* Ba6NiAgAu2 in R3: r2SCAN Bader volume averaged over Ba sites 40.1 Å3, Bader volume averaged over Ni sites 41.8 Å3, Bader volume averaged over Ag sites 49.0 Å3, Bader volume averaged over Au sites 48.6 Å3
* Ca2IrCuN in P4/mmm: r2SCAN Bader volume averaged over Ca sites 13.4 Å3, Bader volume averaged over Ir sites 26.9 Å3, Bader volume averaged over Cu sites 27.5 Å3, Bader volume averaged over N sites 11.7 Å3
* PtAu2In6 in Immm: r2SCAN Bader volume averaged over Pt sites 25.8 Å3, Bader volume averaged over Au sites 26.4 Å3, Bader volume averaged over In sites 21.3 Å3
* TbSF in P4/nmm: r2SCAN Bader volume averaged over Tb sites 14.2 Å3, Bader volume averaged over S sites 23.6 Å3, Bader volume averaged over F sites 11.1 Å3
* TiTaGeC in P-6m2: r2SCAN Bader volume averaged over Ti sites 9.3 Å3, Bader volume averaged over Ta sites 13.1 Å3, Bader volume averaged over Ge sites 20.3 Å3, Bader volume averaged over C sites 12.1 Å3
* Ni2Mn3O8 in Pmn21: r2SCAN+U Bader volume averaged over Ni sites 9.7 Å3, Bader volume averaged over Mn sites 6.6 Å3, Bader volume averaged over O sites 11.3 Å3
* KSiSe3 in P-1: r2SCAN+rVV10 Bader volume averaged over K sites 22.3 Å3, Bader volume averaged over Si sites 8.4 Å3, Bader volume averaged over Se sites 36.7 Å3
* NbFe2Ni9 in P4/mmm: r2SCAN Bader volume averaged over Nb sites 12.0 Å3, Bader volume averaged over Fe sites 10.2 Å3, Bader volume averaged over Ni sites 11.4 Å3